Within isotropic Eliashberg theory in r2SCAN, CaN2Ta (#166) is found to have an isotropic Eliashberg Tc (r2SCAN) of 16.4 K. RaSr3 (#221) was studied in isotropic Eliashberg theory in r2SCAN, where its isotropic Eliashberg Tc (r2SCAN) equals 0.0 K. Within isotropic Eliashberg theory in r2SCAN, CaIn2 (#194) is found to have an isotropic Eliashberg Tc (r2SCAN) of 0.0 K. Ga4NbZr7 (#164) was studied in isotropic Eliashberg theory in r2SCAN, where its isotropic Eliashberg Tc (r2SCAN) equals 1.0 K. Within isotropic Eliashberg theory in r2SCAN, Au4HgNa (#216) is found to have an isotropic Eliashberg Tc (r2SCAN) of 0.4 K.